## In<sub>2</sub>VTe<sub>4</sub> (space group P-3m1, no. 164)
r2SCAN+rVV10 results
barrier to sliding: 1.57 meV/Å²
barrier to sliding, at the harder gap if there are two: 1.57 meV/Å²

## NdTe<sub>5</sub> (space group Pnma, no. 62)
r2SCAN+D4 results
barrier to sliding: 11.97 meV/Å²
barrier to sliding, at the harder gap if there are two: 11.97 meV/Å²

## SrAcRh (space group Pmmn, no. 59)
rev-vdW-DF2 results
barrier to sliding: 16.22 meV/Å²
barrier to sliding, at the harder gap if there are two: 16.22 meV/Å²

## AsSe2 (space group C2)
r2SCAN+D4 results
barrier to sliding: 3.84 meV/Å²
barrier to sliding, at the harder gap if there are two: 3.84 meV/Å²

## TaHO<sub>2</sub> (space group R3m, no. 160)
r2SCAN+rVV10 results
barrier to sliding: 2.27 meV/Å²
barrier to sliding, at the harder gap if there are two: 2.27 meV/Å²

## MoTeSe (space group P-3m1, no. 164)
r2SCAN+D4 results
barrier to sliding: 1.84 meV/Å²
barrier to sliding, at the harder gap if there are two: 3.67 meV/Å²

## InGaSe<sub>3</sub> (space group P31c, no. 159)
r2SCAN+rVV10 results
barrier to sliding: 0.49 meV/Å²

## PbS (space group Cmcm, no. 63)
optB86b-vdW results
barrier to sliding: 1.97 meV/Å²
barrier to sliding, at the harder gap if there are two: 1.97 meV/Å²

## TaS<sub>2</sub> (space group P-6c2, no. 188)
optB88-vdW results
barrier to sliding: 0.18 meV/Å²
barrier to sliding, at the harder gap if there are two: 0.18 meV/Å²

## 2H-LaBr2 (space group P63/mmc)
r2SCAN+rVV10 results
barrier to sliding: 1.23 meV/Å²

## InSbSe (space group Pm, no. 6)
optB86b-vdW results
barrier to sliding: 1.46 meV/Å²
barrier to sliding, at the harder gap if there are two: 1.46 meV/Å²